First-principles data

r2SCAN+rVV10 run on Ge(NH2)2F2 (C2/m) finished: energy above hull = 0.0 meV/atom, cohesive energy = 3.87 eV/atom, density = 3.30 g/cm³
r²SCAN run on KPuO(PO4) (C2/c) finished: energy above hull = 22 meV/atom, cohesive energy = 5.56 eV/atom, density = 5.34 g/cm³, formation energy with spin-orbit coupling = -2.866 eV/atom
r2SCAN+rVV10 run on InTe (Fm-3m), neutral Te vacancy, tellurium-rich environment finished: unrelaxed formation energy = 1.88 eV
r2SCAN+rVV10 run on Cs3Tl2Br5Cl2 (I4/mmm) finished: nearest neighbours (Tl–Cl) = 2.77 Å, nearest neighbours (Tl–Br) = 2.84 Å, nearest neighbours (Cs–Cl) = 3.36 Å, nearest neighbours (Cs–Br) = 3.76 Å
r2SCAN+U run on triclinic CoV2O6, T = 600 K finished: frequency below which heat is carried in 100 nm grains (50%) = 78 cm-1, frequency below which heat is carried in 100 nm grains (90%) = 326 cm-1
r2SCAN+rVV10 run on amorphous Hf67Al27Zr6 oxide (remark: a learned potential made the glass) finished: harmonic heat capacity (500 K) = 0.387 J/(g K), harmonic heat capacity (600 K) = 0.402 J/(g K)
r2SCAN with spin–orbit coupling run on Cs4SeS (P4/mmm) finished: valence spin splitting = 0.00 meV, valence spin splitting coefficient α = 0.00 eV Å, conduction spin splitting = 0.00 meV, conduction spin splitting coefficient α = 0.00 eV Å
PET-OMat-S (machine-learned potential) run on SrRuO3 (I4/mcm), (110) plane strained biaxially by +0.5% finished: energy relative to the unstrained cell = 0.632 meV/atom, mean in-plane stress, positive in tension = 1.626 GPa
r2SCAN shifted to the HSE06 gap run on Tl2P2S6 (Immm) finished: refractive index at long wavelengths = 2.36, electronic permittivity = 5.58, refractive index at 589 nm = 2.49, birefringence at long wavelengths = 0.186, birefringence at 589 nm = 0.213, onset of direct absorption at 1 per μm = 2.98 eV
r²SCAN run on AlSnF5 (P2_12_12_1) finished: energy of formation = -3.23 eV/atom
r2SCAN+rVV10 run on C13H11CdCl2NO5 (P21) finished: electrons per atom (filled shells, C 2p) = 2.7, band centre from the valence band top (filled shells, C 2p) = -4.73 eV, electrons per atom (filled shells, O 2p) = 4.8, band centre from the valence band top (filled shells, O 2p) = -3.24 eV, electrons per atom (filled shells, Cl 3p) = 5.7, band centre from the valence band top (filled shells, Cl 3p) = -1.25 eV
r2SCAN+rVV10 run on BaH2S8 (P-1) finished: nearest neighbours (H–S) = 1.36 Å, nearest neighbours (S–S) = 2.06 Å, nearest neighbours (Ba–S) = 3.16 Å
r²SCAN run on (010)-oriented Cr2ZrTaO8 surface (Cmmm), terminated by 2 O, with Cr2ZrTaO4 beneath finished: work function = 6.53 eV
r2SCAN+U run on InMoO4 (P2_1/c), T = 300 K finished: frequency below which heat is carried (50%) = 65 cm-1, frequency below which heat is carried (90%) = 192 cm-1
r2SCAN+rVV10 run on 2L 1T-TaS2 (remark: this method failed a lab check: work of separation) finished: work of separation = 0.352 J/m²
r²SCAN run on Hf2MnNi9 (P4/mmm) finished: resistivity times mean free path along worst axis = 37.0 ×10⁻¹⁶ Ω m², spin polarisation of current = 25 %
r2SCAN+U run on LiNpSb2O8 (Cmmm) finished: quadrupole coupling size (Sb) = 90.4 MHz, highest NQR line (Sb) = 25.8 MHz
r2SCAN with HSE06 band edges run on Cu2HfSe3 (C2/m), As replacing Se, 4i site at (0.25, 0, 0.22), under the growth conditions most favorable for the defect finished: formation energy with Fermi level in mid gap = 0.66 eV
r²SCAN run on In2N (P-3m1) finished: volume = 19.3 Å³/atom
PET-OMat-S (machine-learned potential) run on γ-Ge2SiN4, (111) plane strained biaxially by +3% finished: mean lattice thermal conductivity at 300 K = 22.26 W/(m K), lattice thermal conductivity across the c axis at 300 K = 20.91 W/(m K), lattice thermal conductivity along the c axis at 300 K = 24.94 W/(m K), mean lattice thermal conductivity at 300 K with a single isotope of each element = 23.26 W/(m K)
LDA run on KNaTiF6 (P312), (10-10) plane strained biaxially by +3% finished: volume = 15.6 Å³/atom
r²SCAN run on Zr4C2Se (R-3m) finished: states at the Fermi level per eV per atom of its element (Zr 4d) = 0.47, states at the Fermi level per eV per atom of its element (C 2p) = 0.082, states at the Fermi level per eV per atom of its element (Se 4p) = 0.043
r²SCAN run on Cd2P3Cl (C2/c), T = 600 K finished: lattice thermal conductivity (a) = 1.0 W/(m K), lattice thermal conductivity (b) = 0.69 W/(m K), lattice thermal conductivity (c) = 1.2 W/(m K)
r2SCAN+rVV10 run on C42H22N8O2 (C2) finished: mean Bader charge (C) = 0.23 e, mean Bader charge (H) = 0.12 e, mean Bader charge (O) = -1.22 e, mean Bader charge (N) = -1.23 e
HSE06 run on AgCu3Al12 (Fmmm), Mn substituting for Cu (next to 4 Ag and 8 Al), 1 in 6 finished: density of states within about 0.4 eV of the Fermi level = 0.271 states/eV per atom, spin polarisation near the Fermi level = -7.23 %, net spin moment of the cell = 4.059 μB, largest spin moment on one atom = 4.133 μB
r2SCAN+rVV10 with HSE06 band edges run on C6H7N3O3 (P2_12_12_1), H vacancy, on the 4a site, fractional coordinates 0.05, 0.38, 0.37 finished: unpaired electrons (charge +1) = 0.00, unpaired electrons (charge 0) = 1, unpaired electrons (charge -1) = 0.00
r²SCAN run on SrMg6In4 (P-6m2) finished: states at the Fermi level per eV per atom of its element (Sr 4d) = 0.33, states at the Fermi level per eV per atom of its element (In 5s) = 0.052, states at the Fermi level per eV per atom of its element (In 5p) = 0.53
r²SCAN run on Co3Al (Pm-3m) finished: energy of formation = -0.16 eV/atom
r2SCAN with HSE06 band edges run on MgZrN2 (R-3m), Al replacing Mg, at the chemical potential limit most favorable to the defect (remark: further charges may be stable) finished: formation energy with Fermi level at valence band top (charge +1) = -0.50 eV, formation energy with Fermi level at valence band top (charge 0) = 1.54 eV
r2SCAN shifted to the HSE06 gap run on Ce2(CN2)NCl (Cmmm) finished: calculated onset above band gap = 0.11 eV, onset of direct absorption at 10 per μm = 2.25 eV, direct absorption at 589 nm = 0.00 per μm, efficiency of an ideal solar cell 0.5 μm thick by direct absorption = 18.2 %
r2SCAN+rVV10 shifted to the HSE06 gap run on C16H16 (P-4n2) finished: onset of direct absorption at 1 per μm = 4.31 eV, calculated onset above band gap = 0.11 eV, onset of direct absorption at 10 per μm = 4.58 eV, direct absorption at 589 nm = 0.00 per μm, efficiency of an ideal solar cell 0.5 μm thick by direct absorption = 0.0 %
r²SCAN run on Sr2Pt4ZnAl3 (P-4m2) finished: unscreened plasma energy of free electrons = 4.92 eV, least unscreened plasma energy over polarisations = 3.59 eV, lowest plasmon = 12.20 eV, plasmonic quality −ε1/ε2 at 633 nm = 0.68, sunlight absorbed by an opaque piece = 32 %, daylight through a 10 nm film = 33 %